DFT results

MgNi$_3$F$_8$ (magnesium nickel fluoride) (space group R$\bar{3}$m) / DFT-HSE06 / calculated least direct gap: 6.21 eV
Cs3Bi2I6Cl3 (space group P-3m1) / r2SCAN+rVV10 / quadrupole coupling size (I): 767 MHz / highest NQR line (I): 230 MHz / field gradient Vzz (Cl): 10.7 ×10²¹ V/m² / field gradient's asymmetry (Cl): 0.03 / quadrupole coupling size (Cl): 21.2 MHz / highest NQR line (Cl): 10.6 MHz
Sr$_2$FeAs$_2$O$_6$ (space group C2/m) / r2SCAN+U / field gradient Vzz (As): -22.7 ×10²¹ V/m² / field gradient's asymmetry (As): 0.13 / quadrupole coupling size (As): 171 MHz / highest NQR line (As): 85.7 MHz
LaPtIn$_6$ intermetallic (space group P4/mmm) / DFT-r2SCAN / states at the Fermi level: 0.29 per eV per atom